Computed values

[r²SCAN+U] Na3Ag3CoCl8 (R-3m): ΘCW = -2.4 K
[r2SCAN meta-GGA] Na4MnGe2Se6 (C2): ΘCW = -7.3 K
[r2SCAN meta-GGA] Co₆Nb₅Ta₂ (R-3m, No. 166): ΘCW = -121 K
[r2SCAN meta-GGA] Bi₂Ti₈W (C2/m, No. 12) (remark: With all its spins parallel, the crystal lies 16 meV per spin above this order in r2SCAN, which is far less than in the model. So its spins don't follow the model, and none of these values can be relied on): ΘCW = -118 K
[r2SCAN meta-GGA] GaScTiZn (F-43m, No. 216): ΘCW = -224 K
[r²SCAN+U] Cl₈Li₂Mn₃ (Cmce, No. 64): ΘCW = 1.8 K
[r²SCAN+U] BaCoCr₂O₈ (C2/m, No. 12): ΘCW = 6.0 K
[r²SCAN+rVV10] C₂₄H₃₄CoN₂O₁₀ (P-1, No. 2): ΘCW = -0.16 K
[r2SCAN meta-GGA] AgBiF5 (C2/c): ΘCW = -276 K
[r²SCAN+rVV10] Br₈Hg₂Ru (P-1, No. 2): ΘCW = 22 K
[r²SCAN+U+rVV10] Ca₂Cl₆Mn (Pnnm, No. 58): ΘCW = 0.14 K
[r2SCAN meta-GGA] InMoO₆Sb (P4₂nm, No. 102): ΘCW = -71 K